Q: What does DFT-r2SCAN give for ScVO3 in R3c?
A: The unit cell volume (hexagonal axes) is 325.9 Å³ and the number of atoms in the cell is 30.

Task: estimate the PET-OMat-S (machine-learned potential) result for LaRuRh in Imma.
Answer: unit cell volume 229.3 Å³, number of atoms in the cell 12 and volume per atom 19.11 Å³

Task: estimate the rVV10 result for α-NSe.
Answer: unit cell volume 599.0 Å³ and number of atoms in the cell 32

Task: estimate the DFT-r2SCAN result for Pd2K3O4 in Cmcm, orthorhombic.
Answer: unit cell volume 635.4 Å³, number of formula units Z 4 and volume per atom 17.65 Å³

Task: estimate the DFT-r2SCAN result for Zn2CuPt2Ti2Mg in P-4m2, tetragonal.
Answer: unit cell volume 117.5 Å³ and number of formula units Z 1

Task: estimate the DFT (LDA) result for ordered AlAs0.5Sb0.5 in I-42d, tetragonal.
Answer: unit cell volume 402.9 Å³ and number of atoms in the cell 16

Q: What does DFT-PBEsol give for Y3GdC8 in Immm, orthorhombic?
A: The unit cell volume (Z = 2) is 326.0 Å³.

Q: What does DFT-r2SCAN give for Hf3TiGe2 in Fmm2?
A: The unit cell volume is 443.9 Å³ and the number of formula units Z is 4.

Q: What does DFT-r2SCAN give for Sn4Pd2La3 in C2/m, monoclinic?
A: The unit cell volume is 493.6 Å³ and the number of atoms in the cell is 18.

Q: What does r²SCAN+rVV10 give for Zn2CdMg2Te5 in I-4m2, tetragonal?
A: The unit cell volume is 629.4 Å³ and the number of atoms in the cell is 20.

Task: estimate the PET-OMAD-S (machine-learned potential) result for Cd3Pd2 in P-3m1, trigonal.
Answer: unit cell volume 95.91 Å³ and number of atoms in the cell 5

Task: estimate the PET-OMAD-S (machine-learned potential) result for Ga4PAs2Sb in I-42m, tetragonal.
Answer: unit cell volume 372.3 Å³, number of atoms in the cell 16 and volume per atom 23.27 Å³

Q: What does DFT-PBE give for GaSCl in P-421m?
A: The unit cell volume (Z = 4) is 360.2 Å³.

Q: What does DFT-HSE06 give for Ta2Co2SiGe in Pm?
A: The unit cell volume is 84.48 Å³ and the number of formula units Z is 1.

Task: estimate the DFT-PBE result for Cd3MgSe2TeS in Pm, monoclinic.
Answer: unit cell volume (8 atoms) 240.0 Å³

Q: What does r²SCAN+rVV10 give for ThLaAs2 in P4/mmm, tetragonal?
A: The unit cell volume (Z = 1) is 111.8 Å³.

Q: What does PET-MAD-S 1.6 (machine-learned potential) give for SnSrSe2 in Imma, orthorhombic?
A: The unit cell volume (Z = 8) is 935.6 Å³.

Task: estimate the DFT-r2SCAN result for SnMn4Se2 in I4/mmm, tetragonal.
Answer: unit cell volume (Z = 2) 323.8 Å³

Task: estimate the DFT-r2SCAN result for Sn3PbS4 in Pm-3m.
Answer: unit cell volume (8 atoms) 200.6 Å³

Q: What does DFT-r2SCAN give for Al4TiAg3 in P4/mmm, tetragonal?
A: The unit cell volume (8 atoms) is 130.0 Å³.

Q: What does r²SCAN+rVV10 give for MgCaK2Sb2 in P-4m2, tetragonal?
A: The unit cell volume is 207.8 Å³ and the number of atoms in the cell is 6.

Q: What does rev-vdW-DF2 give for gamma-InSe in R3m?
A: The unit cell volume (hexagonal axes) is 358.0 Å³ and the number of formula units Z is 6.

Q: What does AM05 give for Zr2ScAg in P4mm, tetragonal?
A: The unit cell volume is 83.67 Å³ and the number of formula units Z is 1.

Q: What does DFT (LDA) give for black phosphorus in Cmce, orthorhombic?
A: The unit cell volume (8 atoms) is 141.3 Å³ and the volume per atom is 17.66 Å³.

Task: estimate the SevenNet-0 (machine-learned potential) result for AlGa3AsSb3 in Pmm2, orthorhombic.
Answer: unit cell volume 226.3 Å³ and number of atoms in the cell 8

Task: estimate the optB88-vdW result for AlPd2La in R-3m, rhombohedral.
Answer: unit cell volume (hexagonal axes, Z = 3) 254.7 Å³

Task: estimate the DFT-r2SCAN result for melilite-type CoBa2Si2O7.
Answer: unit cell volume 366.5 Å³, number of atoms in the cell 24 and volume per atom 15.27 Å³

Task: estimate the DFT-PBEsol result for CrW3O12 in P4/mmm, tetragonal.
Answer: unit cell volume 213.1 Å³, number of formula units Z 1 and volume per atom 13.32 Å³

Task: estimate the DFT-PBEsol result for Ni4CaO8 in R-3m, rhombohedral.
Answer: unit cell volume (hexagonal axes, Z = 3) 456.1 Å³ and volume per atom 11.69 Å³

Task: estimate the DFT-r2SCAN result for W3O5 in P-3m1.
Answer: unit cell volume 597.1 Å³ and number of formula units Z 6

Q: What does DFT-PBEsol give for MoTe2F in R-3m, rhombohedral?
A: The unit cell volume (hexagonal axes) is 266.7 Å³ and the number of atoms in the cell is 12.

Task: estimate the DFT-PBE result for lanthanum antimonide (LaSb) in P63/mmc, hexagonal.
Answer: unit cell volume (Z = 2) 145.4 Å³ and volume per atom 36.36 Å³